Computed values

We ran r²SCAN+rVV10 on Cu2CdIn2Se5 in #8 and found that its isochoric heat capacity (50 K) is 101 J/(mol K), its isochoric heat capacity (100 K) is 179 J/(mol K), its isochoric heat capacity (200 K) is 227 J/(mol K), its isochoric heat capacity (298 K) is 239 J/(mol K), its isochoric heat capacity (600 K) is 247 J/(mol K) and its isochoric heat capacity (1000 K) is 248 J/(mol K).

When Zr3Mn2In in #123 is calculated with r2SCAN, the energy above hull is 106 meV/atom, the cohesive energy is 4.48 eV/atom, the states at Fermi level is 0.82 per eV per atom, the unenhanced Sommerfeld coefficient is 11.64 mJ/(mol K²) and the density is 6.86 g/cm³.

We ran r2SCAN on NaLa2(CO3)3F in #187 and found that its vibrational entropy (50 K) is 22 J/(mol K), its vibrational entropy (100 K) is 86 J/(mol K), its vibrational entropy (200 K) is 214 J/(mol K), its vibrational entropy (298 K) is 310 J/(mol K), its vibrational entropy (600 K) is 522 J/(mol K) and its vibrational entropy (1000 K) is 702 J/(mol K).

We ran r2SCAN on Ru2In2Ga in #127 and found that its energy above hull is 74 meV/atom, its cohesive energy is 4.23 eV/atom, its states at Fermi level is 0.43 per eV per atom, its unenhanced Sommerfeld coefficient is 5.10 mJ/(mol K²) and its density is 9.60 g/cm³.

When amorphous Se0.43Ge0.38In0.19 is calculated with r²SCAN+rVV10 (remark: a learned potential made the glass), the vibrational entropy at 300 K is 4.93 k_B per atom and the zero-point energy is 25.2 meV/atom.

When SrLa2MgCo in #123 is calculated with r2SCAN, the energy above hull is 109 meV/atom, the cohesive energy is 3.19 eV/atom, the states at Fermi level is 0.70 per eV per atom, the unenhanced Sommerfeld coefficient is 8.20 mJ/(mol K²) and the density is 4.74 g/cm³.

When MoAl in #51 is calculated with PBEsol+DMFT, the electronic heat capacity coefficient γ is 2.894 mJ/(mol K²).

When Rh3Pt2Ga3 in #71 is calculated with r2SCAN, the energy above hull is 40 meV/atom, the cohesive energy is 5.08 eV/atom, the states at Fermi level is 0.62 per eV per atom, the unenhanced Sommerfeld coefficient is 11.60 mJ/(mol K²), the density is 13.32 g/cm³ and the formation energy with spin-orbit coupling is -0.541 eV/atom.

When EuCu9Sn4 in #140 is calculated with r2SCAN, the energy above hull is 0.0 meV/atom, the cohesive energy is 3.74 eV/atom, the states at Fermi level is 0.23 per eV per atom, the unenhanced Sommerfeld coefficient is 7.4 mJ/(mol K²), the density is 8.73 g/cm³ and the formation energy with spin-orbit coupling is -0.153 eV/atom.

When CaFe2Al10 in #63 is calculated with r2SCAN, the energy above hull is 0.0 meV/atom, the cohesive energy is 3.88 eV/atom, the states at Fermi level is 0.20 per eV per atom, the unenhanced Sommerfeld coefficient is 6.1 mJ/(mol K²) and the density is 3.45 g/cm³.

We ran r2SCAN on La4PdGe in #59 and found that its energy above hull is 104 meV/atom, its cohesive energy is 4.52 eV/atom, its states at Fermi level is 0.95 per eV per atom, its unenhanced Sommerfeld coefficient is 13.44 mJ/(mol K²) and its density is 7.23 g/cm³.

When Pt2Cu5Au2 in #12 is calculated with r2SCAN, the energy above hull is 38 meV/atom, the cohesive energy is 4.28 eV/atom, the states at Fermi level is 0.29 per eV per atom, the unenhanced Sommerfeld coefficient is 6.12 mJ/(mol K²), the density is 14.82 g/cm³ and the formation energy with spin-orbit coupling is -0.093 eV/atom.

We ran r²SCAN+rVV10 on amorphous Ta0.93Si0.07O2.46 (remark: a learned potential made the glass) and found that its vibrational entropy at 300 K is 2.43 k_B per atom and its zero-point energy is 73.7 meV/atom.

When Hf2VS6 in #148 (+3% biaxial strain in the (0001) plane, other dimensions held) is calculated with PBEsol+DMFT, the electronic heat capacity coefficient γ is 56.754 mJ/(mol K²).

We ran PBEsol+DMFT on La4IrRh3Au2 in #8 and found that its electronic heat capacity coefficient γ is 15.04 mJ/(mol K²).

We ran r2SCAN on Sr2ScSnO6 in Fm-3m and found that its energy above hull is 78 meV/atom, its cohesive energy is 5.55 eV/atom, its states at Fermi level is 0.43 per eV per atom, its unenhanced Sommerfeld coefficient is 10.2 mJ/(mol K²), its density is 5.30 g/cm³ and its formation energy with spin-orbit coupling is -2.752 eV/atom.